First-principles data

| crystal | space group | functional | result |
|---|---|---|---|
| monoclinic Al2Ba3GaIr3Sr3 | Cm | r2SCAN | cell volume V 842.7 Å³; number of formula units Z 2 |
| 12R-I2Pb | - | PBE+D3(BJ) | cell volume V (hexagonal axes, 18 atoms) 749.6 Å³; volume per atom 41.64 Å³ |
| monoclinic gallium aluminum phosphide GaAl2P3 | Cc | B3LYP | cell volume V 505.2 Å³; number of atoms in the cell 24 |
| cubic AsCo6Gd6P16 | I-43m | PBE+U | cell volume V (Z = 2) 1003 Å³; volume per atom 17.29 Å³ |
| orthorhombic intermetallic Ru2CuAl3 | Amm2 | r2SCAN | cell volume V 161.8 Å³; number of formula units Z 2 |
| delafossite CuLaO2 | R-3m | BEEF-vdW | cell volume V (hexagonal axes) 224.0 Å³; number of atoms in the cell 12 |
| cadmium telluride CdTe | - | AM05 | cell volume V (Z = 4) 281.3 Å³ |
| PbSi7 | Pm | GFN1-xTB (tight binding) | cell volume V (8 atoms) 192.6 Å³; volume per atom 24.08 Å³ |
| paraelectric LiNbO3 | R-3c | LDA | cell volume V (hexagonal axes) 311.2 Å³; number of formula units Z 6 |
| tetragonal CdGeS2 | P4/mmm | GAM | cell volume V (4 atoms) 87.35 Å³; volume per atom 21.84 Å³ |
| orthorhombic Ag2SeSnTe2 | Cmc2_1 | r2SCAN | cell volume V 759.1 Å³; number of formula units Z 4 |
| triclinic nickel molybdenum oxide Ni3Mo4O15 | P-1 | r2SCAN+U+rVV10 | cell volume V (Z = 2) 512.6 Å³; volume per atom 11.65 Å³ |
| orthorhombic barium gold germanide BaAuGe | Imm2 | PBEsol | cell volume V 297.4 Å³; number of atoms in the cell 12 |
| orthorhombic intermetallic Pd3Ni5 | Cmmm | PBEsol | cell volume V (16 atoms) 193.3 Å³ |
| cubic spinel GeO4Zn2 | - | MACE-MPA-0 (machine-learned potential) | cell volume V 607.9 Å³; number of atoms in the cell 56 |
| orthorhombic intermetallic CaMgPtSn | Cmc2_1 | r2SCAN | cell volume V (16 atoms) 354.7 Å³ |
| hexagonal intermetallic Ru3Cu | P-6m2 | PBEsol | cell volume V 52.17 Å³; number of atoms in the cell 4 |
| trigonal Hg4SeTe3 | P3m1 | vdW-DF2 | cell volume V 314.8 Å³; number of formula units Z 1 |
| tetragonal intermetallic Co2Pd2Ni | I4mm | EAM (force field) | cell volume V 127.0 Å³; number of atoms in the cell 10 |
| orthorhombic hafnium titanium oxide HfTi3O8 | Immm | r2SCAN | cell volume V 262.5 Å³; number of formula units Z 2 |
| rhombohedral intermetallic Zr2VAl3 | R-3m | PBEsol | cell volume V (hexagonal axes) 310.6 Å³; number of formula units Z 3 |
| orthorhombic strontium cadmium antimonide Sr2CdSb2 | Cmc2_1 | MS0 | cell volume V (20 atoms) 681.9 Å³; volume per atom 34.10 Å³ |
| tetragonal yttrium silicide Y2Si | I4/mmm | r2SCAN | cell volume V (Z = 4) 328.4 Å³ |
| orthorhombic intermetallic TaMoIrRh | Pmmm | r2SCAN+rVV10 | cell volume V 60.08 Å³; number of formula units Z 1 |
| cubic Ba2INaO6 | Fm-3m | WC | cell volume V 588.0 Å³; number of atoms in the cell 40 |
| CoCu3 | Cmmm | EAM (force field) | cell volume V (8 atoms) 93.15 Å³ |
| NbV | Cmmm | PBE | cell volume V (4 atoms) 63.58 Å³ |
| fluorite-type AuGa2 | - | PBE | cell volume V 238.9 Å³; number of formula units Z 4 |
| monoclinic Cl4F2GeK2 | C2/m | r2SCAN | cell volume V 418.0 Å³; number of formula units Z 2 |
| tetragonal sodium lanthanum selenide NaLaSe2 | I4_1/amd | r2SCAN+rVV10 | cell volume V 448.3 Å³; number of formula units Z 4 |
| triclinic I2NiSe6 | P-1 | r2SCAN+rVV10 | cell volume V (Z = 1) 249.6 Å³ |
| monoclinic BiClHg3I2 | Pm | SCAN+rVV10 | cell volume V 251.0 Å³; number of atoms in the cell 7; volume per atom 35.86 Å³ |